First-principles data

Crystal, Symmetry, System, Functional, Remark, Result
monoclinic Ga3NiSc6, P2_1/m, -, r2SCAN, -, energy above hull 98 meV/atom; cohesive energy 4.22 eV/atom; states at Fermi level 0.68 per eV per atom; unenhanced Sommerfeld coefficient 16.1 mJ/(mol K²); density 4.59 g/cm³
orthorhombic ZnY3N, Pnma, -, r2SCAN, -, energy above hull 0.0 meV/atom; cohesive energy 4.70 eV/atom; states at Fermi level 0.10 per eV per atom; unenhanced Sommerfeld coefficient 1.20 mJ/(mol K²); density 5.41 g/cm³
Ti4PdCu, P4/mmm, "double counting: fixed, bands: pbesol, kelvin: 600", PBEsol+DMFT at 600 K with a fixed double counting, -, "magnetic ions' share of the states at the poorer edge of the gap by DMFT, taken as 0 if there is no gap or a wide band sets it 0.00 %; electronic heat capacity coefficient by DMFT 6.72 mJ/(mol K²)"
orthorhombic Ni3La2Si5, Ibam, -, r2SCAN, -, energy above hull 0.0 meV/atom; cohesive energy 5.28 eV/atom; states at Fermi level 0.30 per eV per atom; unenhanced Sommerfeld coefficient 7.1 mJ/(mol K²); density 6.07 g/cm³
La6ZnSn2, P-62m, -, r2SCAN, -, energy above hull 6 meV/atom; cohesive energy 4.08 eV/atom; states at Fermi level 0.73 per eV per atom; unenhanced Sommerfeld coefficient 15.48 mJ/(mol K²); density 6.48 g/cm³; formation energy with spin-orbit coupling -0.569 eV/atom
Sc2RuGa3, P63/mmc, -, r2SCAN, -, energy above hull 0.0 meV/atom; cohesive energy 4.52 eV/atom; states at Fermi level 0.59 per eV per atom; unenhanced Sommerfeld coefficient 8.34 mJ/(mol K²); density 6.66 g/cm³
V2MnCo, P4/mmm, -, r2SCAN, -, energy above hull 60 meV/atom; cohesive energy 4.46 eV/atom; states at Fermi level 0.46 per eV per atom; unenhanced Sommerfeld coefficient 4.36 mJ/(mol K²); density 7.52 g/cm³
orthorhombic Ga6Ca5O14, Cmc2_1, -, r2SCAN, -, vibrational entropy (50 K) 32 J/(mol K); vibrational entropy (100 K) 127 J/(mol K); vibrational entropy (200 K) 332 J/(mol K); vibrational entropy (298 K) 505 J/(mol K); vibrational entropy (600 K) 882 J/(mol K); vibrational entropy (1000 K) 1185 J/(mol K)
orthorhombic SnRuLa, Pnma, -, r2SCAN, -, energy above hull 62 meV/atom; cohesive energy 5.06 eV/atom; states at Fermi level 0.66 per eV per atom; unenhanced Sommerfeld coefficient 4.68 mJ/(mol K²); density 8.56 g/cm³; formation energy with spin-orbit coupling -0.563 eV/atom
cubic NiHg, Pm-3m, -0.75% (001) biaxial strain, PBEsol+DMFT, -, electronic heat capacity coefficient γ 4.098 mJ/(mol K²)
chalcopyrite MgSiP2, -, -, r2SCAN, -, vibrational entropy (50 K) 4.8 J/(mol K); vibrational entropy (100 K) 20.8 J/(mol K); vibrational entropy (200 K) 56.4 J/(mol K); vibrational entropy (298 K) 86.8 J/(mol K); vibrational entropy (600 K) 149.6 J/(mol K); vibrational entropy (1000 K) 199.2 J/(mol K)
tetragonal AlZnTi2, P4/mmm, -, r2SCAN, -, energy above hull 0.0 meV/atom; cohesive energy 3.97 eV/atom; states at Fermi level 0.28 per eV per atom; unenhanced Sommerfeld coefficient 2.64 mJ/(mol K²); density 4.94 g/cm³
monoclinic ScNiZnO4, C2/c, -, r2SCAN+U, -, vibrational entropy (50 K) 4.9 J/(mol K); vibrational entropy (100 K) 24.5 J/(mol K); vibrational entropy (200 K) 75.6 J/(mol K); vibrational entropy (298 K) 123.2 J/(mol K); vibrational entropy (600 K) 228.2 J/(mol K); vibrational entropy (1000 K) 313.6 J/(mol K)
"amorphous Hf-Y-Zr-O-N (cation ratio Hf:Y:Zr = 50:33:17, N/(N+O) = 0.22)", -, -, r2SCAN+rVV10, a learned potential made the glass, vibrational entropy at 300 K 2.50 k_B per atom; zero-point energy 64.6 meV/atom
amorphous Si33Ge32S35, -, -, r2SCAN+rVV10, a learned potential made the glass, vibrational entropy at 300 K 3.31 k_B per atom; zero-point energy 47.0 meV/atom
orthorhombic Sn2InS4, Cmmm, -, r2SCAN, -, energy above hull 58 meV/atom; cohesive energy 3.49 eV/atom; states at Fermi level 0.26 per eV per atom; unenhanced Sommerfeld coefficient 4.20 mJ/(mol K²); density 4.71 g/cm³; formation energy with spin-orbit coupling -0.523 eV/atom
cubic AlYLuMg, F-43m, -, r2SCAN, -, lowest optical phonon at the zone centre (negative if imaginary) 136.5 cm⁻¹; mean linear thermal expansion coefficient at 300 K 11.84 10⁻⁶/K; mean Grüneisen parameter at 300 K 1.287; heat capacity at constant pressure at 300 K 96.80 J/(mol K); entropy at 298.15 K 141.20 J/(mol K)
MgMnZn6, Pmm2, -, r2SCAN, -, energy above hull 52 meV/atom; cohesive energy 1.78 eV/atom; states at Fermi level 0.28 per eV per atom; unenhanced Sommerfeld coefficient 5.20 mJ/(mol K²); density 6.60 g/cm³
Hf6PdC4, Cmcm, -, r2SCAN, -, energy above hull 2 meV/atom; cohesive energy 7.57 eV/atom; states at Fermi level 0.27 per eV per atom; unenhanced Sommerfeld coefficient 7.2 mJ/(mol K²); density 12.71 g/cm³; formation energy with spin-orbit coupling -0.958 eV/atom
tetragonal Fe5ZrSc4, P4/mmm, -, PBEsol+DMFT, -, electronic heat capacity coefficient γ 95.03 mJ/(mol K²)
Sc5Mo2C7, Cmmm, -, r2SCAN, -, energy above hull 0.0 meV/atom; cohesive energy 6.61 eV/atom; states at Fermi level 0.20 per eV per atom; unenhanced Sommerfeld coefficient 6.7 mJ/(mol K²); density 4.73 g/cm³
hexagonal Zn2Ba2Sb2O, P6_3/mmc, -, r2SCAN+rVV10, -, vibrational entropy (50 K) 37.8 J/(mol K); vibrational entropy (100 K) 106.4 J/(mol K); vibrational entropy (200 K) 205.1 J/(mol K); vibrational entropy (298 K) 269.5 J/(mol K); vibrational entropy (600 K) 387.8 J/(mol K); vibrational entropy (1000 K) 476.0 J/(mol K)
monoclinic Nd2CeLa3N6, C2/m, -, r2SCAN, -, energy above hull 1 meV/atom; states at Fermi level 0.24 per eV per atom; unenhanced Sommerfeld coefficient 6.8 mJ/(mol K²); density 7.33 g/cm³
TiNbSe4, P2/m, -, PBEsol+DMFT, -, electronic heat capacity coefficient γ 7.794 mJ/(mol K²)
orthorhombic Y4O4S3, Amm2, -, "r2SCAN, harmonic", -, ratio of the lowest phonon gap's upper edge to its lower (1 if there is no gap) by r2SCAN 1.06; zero-point energy by r2SCAN 52.8 meV per atom; vibrational entropy at 298 K by r2SCAN 254 J/(mol K)
CdNiF6, R-3, -, "r2SCAN+U, quasi-harmonic to first order, at constant pressure, with the electrons' part, if any", -, heat capacity at constant pressure at 300 K by r2SCAN+U 162.4 J/(mol K)
monoclinic PtTaTe3, C2/m, -, "PET-MAD, harmonic, on a structure that the potential relaxed and DFT didn't", -, ratio of the lowest phonon gap's upper edge to its lower (1 if there is no gap) by a learned potential 1; zero-point energy by a learned potential 20.7 meV per atom; vibrational entropy at 298 K by a learned potential 218.5 J/(mol K)
tetragonal PdIrMg2, P4/mmm, -, r2SCAN, -, energy above hull 17 meV/atom; cohesive energy 4.21 eV/atom; states at Fermi level 0.28 per eV per atom; unenhanced Sommerfeld coefficient 2.64 mJ/(mol K²); density 9.51 g/cm³; formation energy with spin-orbit coupling -0.531 eV/atom
orthorhombic Pt4Ti3Si4, Immm, -, r2SCAN, -, energy above hull 99 meV/atom; cohesive energy 5.94 eV/atom; states at Fermi level 0.49 per eV per atom; unenhanced Sommerfeld coefficient 12.6 mJ/(mol K²); density 10.3 g/cm³; formation energy with spin-orbit coupling -0.889 eV/atom
LiBe2AlGe4S8Cl8, Cc, -, "r2SCAN, harmonic", -, ratio of the lowest phonon gap's upper edge to its lower (1 if there is no gap) by r2SCAN 1.06; zero-point energy by r2SCAN 45.6 meV per atom; vibrational entropy at 298 K by r2SCAN 713 J/(mol K)
Ti6IrBi, Pm-3, at 6 GPa, PBEsol+DMFT, -, electronic heat capacity coefficient γ 26.864 mJ/(mol K²)
Ru2HfAl, Fm-3m, -, r2SCAN, -, energy above hull 13 meV/atom; cohesive energy 6.43 eV/atom; states at Fermi level 0.88 per eV per atom; unenhanced Sommerfeld coefficient 8.28 mJ/(mol K²); density 11.2 g/cm³; formation energy with spin-orbit coupling -0.796 eV/atom